First-principles data

According to DFT-r2SCAN, Tm2S3 (R-3c) has a Cv (T = 50 K) of 35.5 J/(mol K), a Cv (T = 100 K) of 73.5 J/(mol K), a Cv (T = 200 K) of 106.0 J/(mol K), a Cv (T = 298 K) of 115.5 J/(mol K), a Cv (T = 600 K) of 122.5 J/(mol K) and a Cv (T = 1000 K) of 124.0 J/(mol K).

According to PBEsol+DMFT, Mn3Co (P63/mmc) has a Sommerfeld coefficient γ of 19.756 mJ/(mol K²).

At the DFT-r2SCAN level, Sc6MnNi5 (Pmma) shows an E_above_hull of 40 meV/atom, an energy of cohesion of 4.59 eV/atom, a DOS(E_F) of 0.64 per eV per atom, an unenhanced Sommerfeld coefficient γ of 18.0 mJ/(mol K²) and a volumetric mass density of 5.27 g cm⁻³.

At the DFT-r2SCAN level, Co5Zn4 (I4/mmm) shows an E_above_hull of 98 meV/atom, an energy of cohesion of 3.23 eV/atom, a DOS(E_F) of 0.58 per eV per atom, an unenhanced Sommerfeld coefficient γ of 12.24 mJ/(mol K²) and a volumetric mass density of 8.53 g cm⁻³.

According to DFT-r2SCAN, GeB3 (Imma) has a phonon entropy at 50 K of 1.6 J/(mol K), a phonon entropy at 100 K of 8.8 J/(mol K), a phonon entropy at 200 K of 27.2 J/(mol K), a phonon entropy at 298 K of 45.6 J/(mol K), a phonon entropy at 600 K of 94.8 J/(mol K) and a phonon entropy at 1000 K of 140.4 J/(mol K).

At the r2SCAN+rVV10 level, La3Mg2Bi6 (C2/m) shows an E_above_hull of 0.0 meV/atom, an energy of cohesion of 3.70 eV/atom, a DOS(E_F) of 0.13 per eV per atom, an unenhanced Sommerfeld coefficient γ of 3.3 mJ/(mol K²), a volumetric mass density of 8.17 g cm⁻³ and a formation energy with SOC of -0.807 eV/atom.

At the PBEsol+DMFT level, HfNb2Au (P4/mmm) shows a Sommerfeld coefficient γ of 7.960 mJ/(mol K²).

At the PBEsol+DMFT level, PdAu4Sn (P-1) shows a Sommerfeld coefficient γ of 4.248 mJ/(mol K²).

According to DFT-r2SCAN, Hf2Co2Cu (Immm) has an E_above_hull of 118 meV/atom, an energy of cohesion of 5.44 eV/atom, a DOS(E_F) of 0.67 per eV per atom, an unenhanced Sommerfeld coefficient γ of 7.95 mJ/(mol K²), a volumetric mass density of 11.89 g cm⁻³ and a formation energy with SOC of -0.227 eV/atom.

At the PBEsol+DMFT level, the (100) surface plane of YNi4Sb2 (P42/mnm) (thickness t = 11.1 Å) shows a Sommerfeld coefficient γ of 21.875 mJ/(mol K²).

Experimentally, TiFeSi (ordered Fe2P-type superstructure, orthorhombic, Ima2) has a density of 5.57 g/cm³ (directly measured density). At the DFT-r2SCAN level, TiFeSi (Pnma) shows an E_above_hull of 0.0 meV/atom, an energy of cohesion of 5.32 eV/atom, a DOS(E_F) of 0.25 per eV per atom, an unenhanced Sommerfeld coefficient γ of 1.80 mJ/(mol K²) and a volumetric mass density of 5.45 g cm⁻³.

According to DFT-r2SCAN, V2RhGa (I4/mmm) has an E_above_hull of 8 meV/atom, an energy of cohesion of 4.87 eV/atom, a DOS(E_F) of 0.38 per eV per atom, an unenhanced Sommerfeld coefficient γ of 3.56 mJ/(mol K²) and a volumetric mass density of 8.48 g cm⁻³.